First-principles data

## Ti2AlN (space group P63/mmc, No. 194)
DFT-PBEsol results
conventional cell volume (Z = 2): 103.4 Å³

## LiCaZrAu (space group F-43m, No. 216)
AM05+SOC results
unit-cell volume: 332.1 Å³
number of atoms in the cell: 16

## Ru3HgC (space group Pm-3m, No. 221)
DFT-PBE results
cell volume: 69.18 Å³
number of atoms in the cell: 5

## Fe2AsPTe2 (space group P-1)
HSEsol results
volume of the conventional unit cell (12 atoms): 197.3 Å³
volume per atom: 16.44 Å³